{"compound": "alpha-MnAs", "measured": "ordered moment = 3.5 μB (NiAs type, powder, for Mn, 130 K, magnetic form factor extrapolated to zero scattering vector, neutron diffraction), saturation magnetisation = 0.842 T (298 K)", "method": "OFR2", "remark": "the magnetic order is undecided", "largest atomic moment [μB]": 3.08, "magnetisation [T]": 1.13, "size of the spin polarisation at Fermi level [%]": 10, "lead of parallel spins over the best other order [meV per magnetic atom]": 4}
{"compound": "orthorhombic MnIrB", "space_group": "Pmc2_1, #26", "method": "r2SCAN", "largest atomic moment [μB]": 3.57, "magnetisation [T]": 0.16, "size of the spin polarisation at Fermi level [%]": 11, "lead of parallel spins over the best other order [meV per magnetic atom]": -120}
{"compound": "orthorhombic Ba3Fe2O5", "space_group": "Immm, #71", "method": "r2SCAN+U", "largest atomic moment [μB]": 3.38, "magnetisation [T]": 0.00, "lead of parallel spins over the best other order [meV per magnetic atom]": -90}
{"compound": "Mn11CoGe4", "space_group": "Pmm2", "method": "r2SCAN", "largest atomic moment [μB]": 3.74, "magnetisation [T]": 0.94, "size of the spin polarisation at Fermi level [%]": 27, "lead of parallel spins over the best other order [meV per magnetic atom]": -78}
{"compound": "rhombohedral ZnCoF6", "space_group": "R-3, #148", "method": "r2SCAN+U", "largest atomic moment [μB]": 0.93, "magnetisation [T]": 0.00, "lead of parallel spins over the best other order [meV per magnetic atom]": -1}
{"compound": "monoclinic Sc2CrMoN4", "space_group": "Cc, #9", "method": "r2SCAN+U", "largest atomic moment [μB]": 2.47, "magnetisation [T]": 0.00}
{"compound": "monoclinic CuNi4O5", "space_group": "C2/m, #12", "method": "r2SCAN+U", "largest atomic moment [μB]": 1.65, "magnetisation [T]": 0.00, "lead of parallel spins over the best other order [meV per magnetic atom]": -105}
{"compound": "MoMn3AlAs4", "space_group": "Cm", "method": "r2SCAN+rVV10", "largest atomic moment [μB]": 3.51, "magnetisation [T]": 0.00, "size of the spin polarisation at Fermi level [%]": 0.00, "lead of parallel spins over the best other order [meV per magnetic atom]": -65}
{"compound": "tetragonal LiCuAsO4", "space_group": "P4_2/m, #84", "method": "r2SCAN+U", "largest atomic moment [μB]": 0.70, "magnetisation [T]": 0.13, "lead of parallel spins over the best other order [meV per magnetic atom]": 1.1}
{"compound": "rhombohedral LaGdO2", "space_group": "R-3m, #166", "method": "HSE06", "remark": "the magnetic order is undecided", "largest atomic moment [μB]": 6.90, "magnetisation [T]": 0.00, "lead of parallel spins over the best other order [meV per magnetic atom]": -6}
{"compound": "hexagonal Y6MoSb2", "space_group": "P-62m, #189", "method": "r2SCAN", "largest atomic moment [μB]": 0.70, "magnetisation [T]": 0.04, "size of the spin polarisation at Fermi level [%]": 18, "lead of parallel spins over the best other order [meV per magnetic atom]": 9}
{"compound": "rhombohedral Ti2Fe2CuSb2", "space_group": "R3m, #160", "method": "r2SCAN", "largest atomic moment [μB]": 1.90, "magnetisation [T]": 0.00, "size of the spin polarisation at Fermi level [%]": 0.00}
{"compound": "SrFe2(P2O7)2", "space_group": "P-1", "method": "r2SCAN+U", "largest atomic moment [μB]": 4.06, "magnetisation [T]": 0.00, "lead of parallel spins over the best other order [meV per magnetic atom]": -14}
{"compound": "trigonal SrMgFe4O8", "space_group": "P-31m, #162", "method": "HSE06", "largest atomic moment [μB]": 3.68, "magnetisation [T]": 0.00, "lead of parallel spins over the best other order [meV per magnetic atom]": -321}
{"compound": "orthorhombic Bi2Fe2O5", "space_group": "Cmce, #64", "method": "r2SCAN+U+rVV10", "largest atomic moment [μB]": 3.37, "magnetisation [T]": 0.00, "lead of parallel spins over the best other order [meV per magnetic atom]": -32}
{"compound": "triclinic Rb2Fe2TiMo6O24", "space_group": "P-1, #2", "method": "r2SCAN+U", "largest atomic moment [μB]": 4.02, "magnetisation [T]": 0.00, "lead of parallel spins over the best other order [meV per magnetic atom]": -3}